Compound, Space group, Functional, Result
C14 Os2Tb, -, r²SCAN, states at Fermi level with spin-orbit coupling 0.94 per eV per atom
tetragonal Ni5S4, "I-42m, tetragonal", r²SCAN, nearest neighbours (Ni–S) 2.18 Å